DFT results

Formula  Symmetry  Functional  Remark  Result
tetragonal BaSrZrTiO<sub>6</sub>  I-4  rigid-ion Morse (force field)  doubtful  volume of the conventional unit cell 268.7 Å³; number of atoms in the cell 20
hexagonal Nb<sub>4</sub>AlN<sub>3</sub>  P6<sub>3</sub>/mmc  r2SCAN  -  volume of the conventional unit cell 199.6 Å³; number of formula units Z 2
HfBe  Pm-3m  r2SCAN+rVV10  -  volume of the conventional unit cell (Z = 1) 29.96 Å³
monoclinic Mg<sub>7</sub>Zn<sub>16</sub>SnS<sub>24</sub>  Pm  r2SCANh  -  volume of the conventional unit cell (Z = 1) 1001 Å³